Calculated properties

## CsBeVSe3 (Cmcm)
r²SCAN+rVV10 results
cell volume per atom: 25 Å^3/atom

## WRu2Zn (Fm-3m)
HSE results
cell volume per atom: 14 Å^3/atom

## ScInS2 (P63/mmc)
GGA-PBEsol results
remark: doubtful: the gap is so narrow that the bands may be inverted
hole effective mass (harmonic mean over directions): 0.257 mₑ

## vaterite-type ErBO3 (C2/c)
r²SCAN results
root-mean-square displacement of oxygen atoms along a at 298 K: 0.070 angstrom
u_rms(O) along b at 298 K: 0.070 angstrom
r.m.s. amplitude of thermal vibration of O along the c-axis at T = 298 K: 0.066 angstrom

## AmTi2O6 (C2/m)
HSE results
calculated minimum direct energy gap: 2.78 eV

## NaAu(IO3)4 (P1), F_O, site 1a at 0.85 0.34 0.55
r²SCAN with HSE06 band edges results
no-phonon line energy for hole trapping by the defect in charge state 0: 2.60 eV
relaxation energy E_rel (hole capture, initial charge 0): 0.89 eV
mean phonon energy Eph for capture of a hole by the 0 charge state: 64 meV
classical activation barrier to radiationless hole capture at a centre of charge 0: 0.82 eV
luminescence band maximum for radiative capture of a hole by the defect with charge 0: 1.71 eV
300 K emission peak width (FWHM) for capture of a VBM hole by the 0 charge state: 0.61 eV

## UCm4O10 (I4/m)
HSE results
calculated single-spin-channel band gap: 4.03 eV

## SrPdZn (P63/mmc)
r²SCAN results
shear modulus G: 21.1 GPa
Young's modulus: 56.1 GPa
Poisson ratio: 0.33
ρ_calc: 6.00 g/cc
modulus of hydrostatic compression: 50.2 GPa
AU: 0.42

## Sn4PbGeSi2 (Cm), +3% biaxial strain in the (001) plane
r²SCAN results
cell volume per atom: 31 Å^3/atom

## Ta2Ir2AlSb (I-42d)
r²SCAN results
principal EFG component Vzz at the Ta site: -10.8 ×10²¹ V/m²
(Vxx − Vyy)/Vzz at the Ta site: 0.89
abs(CQ) for Ta: 830 MHz
highest NQR transition frequency for Ta: 163 MHz
principal EFG component Vzz at the Al site: -0.21 ×10²¹ V/m²
(Vxx − Vyy)/Vzz at the Al site: 0.00

## Zr2VMo3 (R-3m), (01-12) surface, ending in half a plane of VMo over Zr
r²SCAN results
work function φ: 3.7 eV

## C6H5N3O2 (P212121)
r²SCAN with spin–orbit coupling results
valence-band spin splitting: 0.00 meV
magnitude of the conduction-band spin splitting: 0.00 meV

## Y5In2Bi2 (Cmce)
r²SCAN results
Curie temp.: 54 K
T_ord (mean field): 67 K
paramagnetic Curie–Weiss temperature: 67 K
magnon band width: 243 meV

## C9H5N (P-1), at 0.5 GPa
HSE06+D3(BJ) results
calculated Eg: 3.8 eV

## interface of AlSb0.6875As0.3125 with InAs (substrate: AlSb0.6875As0.3125(001))
HSE06 with spin–orbit coupling results
CBM of the second layer relative to the first layer: -1.216 eV
VBM of the first layer relative to the second layer: 0.033 eV
calculated energy gap of the first layer: 1.495 eV
calculated energy gap of the second layer: 0.312 eV

## cubic Y2O3 (Ia-3), (Zr_Y–Ge_Y) defect complex
HSE results
binding energy Eb for Fermi level at the host's own trapped hole's level (isolated defects minus complex): -0.08 eV
binding energy Eb for Fermi level in the middle of the gap (isolated defects minus complex): -0.08 eV
binding energy Eb for neutral pair from neutral constituents (isolated defects minus complex): 2.67 eV

## Sc2Co2Sn2C (C2/m)
r²SCAN results
partial DOS of Sc 3d states at EF per eV and Sc atom: 0.64
partial DOS of Co 3d states at EF per eV and Co atom: 0.98
partial DOS of Sn 5s states at EF per eV and Sn atom: 0.029
partial DOS of Sn 5p states at EF per eV and Sn atom: 0.28
partial DOS of C 2p states at EF per eV and C atom: 0.26

## Pt6Al2B (Fm-3m)
r²SCAN results
R(450 nm): 58 %
R(550 nm): 65 %
R(633 nm): 61 %
R(650 nm): 60 %

## NbW4Mo (C2/m), +1.5% uniaxial strain along [010]
HSE results
calculated Eg: 0.0 eV

## TiNiGe (Pnma)
r²SCAN with spin–orbit coupling results
remark: The undoped crystal's own electrons and holes change the coefficient by 10 μV/K or more up to 10²¹ per cm³ at 300 K, up to 10²¹ at 600 K and up to 10²¹ at 900 K, and the second set's often at heavier doping and lower temperature too. Those values, of which some even have their sign reversed, hang on the overlap, and on giving electrons and holes the same relaxation time. HSE06 gives these bands no gap
intrinsic thermopower at 300 K: -27 μV/K
intrinsic thermopower at 600 K: -33 μV/K
intrinsic thermopower at 900 K: -34 μV/K

## CsScO2 (I-42d)
r²SCAN results
abs(CQ) for Sc: 7.67 MHz
highest NQR transition frequency for Sc: 1.64 MHz
principal EFG component Vzz at the O site: -1.57 ×10²¹ V/m²
(Vxx − Vyy)/Vzz at the O site: 0.66
abs(CQ) for O: 0.973 MHz
highest NQR transition frequency for O: 0.272 MHz

## Ag2CO3 (C2/c)
r²SCAN+rVV10 results
hole eff. mass (b direction): 0.86 mₑ
effective mass of holes in the [101] direction: 0.91 mₑ

## Li2Mn2GeO5 (Cmc21)
r²SCAN results
incompressibility: 79 GPa

## Ga0.246In0.754P (F-43m), statistically disordered mixed crystal
r²SCAN+rVV10 results
average In–P bond length: 2.54 angstrom
average Ga–P bond length: 2.39 angstrom